First-principles data

SevenNet-l3i5 (machine-learned potential) predicts that rutile VO2 [P42/mnm] (remark: doubtful: it relaxed to a cell whose proportions differ from the given one's by over 8%) has a softest optical mode frequency at q = 0 (negative if unstable) of 124.6 cm⁻¹.